AuBaCaSb (space group F4̄3m, no. 216) by WC -> lowest optical phonon at the zone centre (negative if imaginary) 45.40 cm⁻¹
F₆GaRbSn (space group P1, no. 1) by r²SCAN (remark: doubtful) -> lowest optical phonon at the zone centre (negative if imaginary) 28.19 cm⁻¹, mean electronic relative permittivity 2.440, long-wavelength refractive index (mean over directions) 1.562
BaCa₂O₃ (space group Immm, no. 71) by rigid-ion Morse (force field) -> lowest optical phonon at the zone centre (negative if imaginary) 26.73 cm⁻¹
CuGeLu (space group P6₃/mmc, no. 194), on the lattice of LuCuSi by r²SCAN -> lowest optical phonon at the zone centre (negative if imaginary) -65.01 cm⁻¹
Mo₂S₈WZr (space group P6̄m2, no. 187) by r2SCAN+D3(BJ) -> lowest optical phonon at the zone centre (negative if imaginary) 17.93 cm⁻¹
Mo₄TaTi (space group Cmmm, no. 65) by GGA-PBEsol -> lowest optical phonon at the zone centre (negative if imaginary) 159.6 cm⁻¹, electron-phonon coupling constant λ 0.241, electrons' mean free path at 300 K 14.80 nm
strontium nickelate (SrNiO₃) (space group P6₃mc, no. 186) by r²SCAN -> lowest optical phonon at the zone centre (negative if imaginary) 73.25 cm⁻¹
As₂AuSb (space group I4̄2d, no. 122) by r²SCAN -> lowest optical phonon at the zone centre (negative if imaginary) 23.52 cm⁻¹
IrPdTi₄ (space group P4/mmm, no. 123) by PET-OMat-S (machine-learned potential) -> lowest optical phonon at the zone centre (negative if imaginary) 91.35 cm⁻¹
HfZrSnS6 (space group R3) by rVV10 -> lowest optical phonon at the zone centre (negative if imaginary) 38.06 cm⁻¹
Cu₂Ga₂SSe₃ (space group C2, no. 5), at 4 GPa by r²SCAN -> lowest optical phonon at the zone centre (negative if imaginary) 62.83 cm⁻¹
O₄TeZn (space group P2/c, no. 13), at 12 GPa by PET-OMat-S+D3(BJ) (machine-learned potential) -> lowest optical phonon at the zone centre (negative if imaginary) 139.0 cm⁻¹
La₆O₂Pb₃ (space group I4/mmm, no. 139), on the lattice of La6Sn3O2 by GGA-PBEsol -> lowest optical phonon at the zone centre (negative if imaginary) 35.01 cm⁻¹
Cd₂MgS₃ (space group P3̄m1, no. 164), +1.5% biaxial strain in the (0001) plane by r²SCAN -> lowest optical phonon at the zone centre (negative if imaginary) 76.04 cm⁻¹, mean electronic relative permittivity 6.674, long-wavelength refractive index (mean over directions) 2.583
GeTaTi (space group Fmmm, no. 69) by GGA-PBEsol -> lowest optical phonon at the zone centre (negative if imaginary) 101.0 cm⁻¹, electron-phonon coupling constant λ 0.371, electrons' mean free path at 300 K 4.431 nm
hexagonal GeMn₃ (space group P6₃/mmc, no. 194), -0.75% uniaxial strain along [0001] by GGA-PBEsol -> lowest optical phonon at the zone centre (negative if imaginary) 129.5 cm⁻¹
ordered Fe₃Sn₀.₅Ge₀.₅ (space group P4/mmm, no. 123), on the lattice of Fe6AlGe by GGA-PBEsol -> lowest optical phonon at the zone centre (negative if imaginary) 133.8 cm⁻¹
AlCu₂Ta (space group P4/mmm, no. 123) by HSE -> lowest optical phonon at the zone centre (negative if imaginary) 123.7 cm⁻¹
P₂RhRuSr (space group I4̄m2, no. 119) by HSE -> lowest optical phonon at the zone centre (negative if imaginary) 90.45 cm⁻¹
Heusler Pd₂SnY, at 7.5 GPa by PET-OMAD-S (machine-learned potential) -> lowest optical phonon at the zone centre (negative if imaginary) 89.46 cm⁻¹
AgBr₃Mg (space group R3̄, no. 148) by r²SCAN -> lowest optical phonon at the zone centre (negative if imaginary) 17.32 cm⁻¹, mean electronic relative permittivity 3.613, long-wavelength refractive index (mean over directions) 1.901, birefringence (extraordinary less ordinary index) -0.146
Al₈CaCdO₁₄ (space group C2, no. 5), +1.5% uniaxial strain along [010] by GGA-PBEsol -> lowest optical phonon at the zone centre (negative if imaginary) 23.26 cm⁻¹, mean electronic relative permittivity 2.985, long-wavelength refractive index (mean over directions) 1.728
ReMoS3Te (space group P3m1), at 1.5 GPa by HSE06+D3(BJ) -> lowest optical phonon at the zone centre (negative if imaginary) 38.12 cm⁻¹
tungsten sulfide tetrachloride (WSCl₄) (space group P1̄, no. 2) by HSE06+D3(BJ) -> lowest optical phonon at the zone centre (negative if imaginary) 43.58 cm⁻¹
C₂CdMgN₄ (space group R3̄m, no. 166) by PET-OMat-S (machine-learned potential) -> lowest optical phonon at the zone centre (negative if imaginary) 54.23 cm⁻¹
rock-salt strontium monoxide, +0.5% uniaxial strain along [110] by GGA-PBEsol -> lowest optical phonon at the zone centre (negative if imaginary) 200.3 cm⁻¹
Mg₃S₂SeTe₃Zn₃ (space group Cm, no. 8) by r²SCAN -> lowest optical phonon at the zone centre (negative if imaginary) 40.42 cm⁻¹, mean electronic relative permittivity 5.601, long-wavelength refractive index (mean over directions) 2.367
CaGa₃ (space group Pm3̄m, no. 221) by HSE -> lowest optical phonon at the zone centre (negative if imaginary) 62.35 cm⁻¹
GaSiTi (space group Cmcm, no. 63) by PET-OMat-S (machine-learned potential) -> lowest optical phonon at the zone centre (negative if imaginary) 95.98 cm⁻¹
CsKS (space group P42/mmc) by GGA-PBEsol -> lowest optical phonon at the zone centre (negative if imaginary) 47.27 cm⁻¹, mean electronic relative permittivity 3.454, long-wavelength refractive index (mean over directions) 1.858
γ′-Co₃Ti, -2.4% biaxial strain in the (110) plane by GGA-PBEsol (remark: doubtful: the cells may be in different spin or electronic states, so their differences needn't come from the stated change) -> lowest optical phonon at the zone centre (negative if imaginary) 199.7 cm⁻¹
In₂SbSe (space group P4/mmm, no. 123), on the lattice of In2SbTe by GGA-PBEsol -> lowest optical phonon at the zone centre (negative if imaginary) -37.42 cm⁻¹